DFT results

formula	symmetry	theory	energy separation ΔE to the next valence band [eV]
C12H8O4	P-1	r2SCAN+rVV10	0.68
Dy4 O4 Se3	Amm2	r2SCAN meta-GGA	0.21
TlCl	Pm-3m	r2SCAN+rVV10	1.23
PbScInBr6	P312	r2SCAN+rVV10	0.79
Ba2 Bi2 S5	C2/m	r2SCAN+rVV10	0.11
Al1 La1 Mo1 O6	P312	r2SCAN meta-GGA	0.09
Bi1 Cl2 La1 O2	P4mm	r2SCAN meta-GGA	0.46
Bi1 Cs1 O6 Te1	P312	r2SCAN meta-GGA	0.02
Na2AuSb	Cmcm	r2SCAN+rVV10	0.13
Ba1 O4 Tl1 V1	Pnma	r2SCAN meta-GGA	0.02
H3 I1 Sr2	P-3m1	r2SCAN meta-GGA	2.33
Ca6N3HI2	P-3m1	r2SCAN meta-GGA	0.00
C10H11ClO2	P-1	r2SCAN+rVV10	0.00
Ac1 La1 Nb2 O8	I-4	r2SCAN meta-GGA	0.00
C16H12Ca3N2O16	P-1	r2SCAN+rVV10	0.02
La3CBr5	C2/c	r2SCAN+rVV10	0.00
Cd1 O12 P4 Sr1	P2_1/c	r2SCAN meta-GGA	0.00
LuZn3GaO6	R3m	r2SCAN meta-GGA	0.00
Bi2CdO6	P321	r2SCAN meta-GGA	0.00
Dy1 Na3 Tb2 Te6	C2/m	r2SCAN+rVV10	0.00
As1 I1 Sr2	R-3m	r2SCAN+rVV10	0.00
Na3 O7 Si2 Tm1	P6_3	r2SCAN meta-GGA	0.00
C6 Co1 Cs2 K1 N6	P2_1/c	r2SCAN meta-GGA	0.00
Al2(SeO4)3	R-3	r2SCAN meta-GGA	0.00